Calculated properties

Calculations on Rb₂KAuO₂ (Pnnm, orthorhombic) with DFT-HSE06 yield a theoretical bandgap energy of 3.1 eV.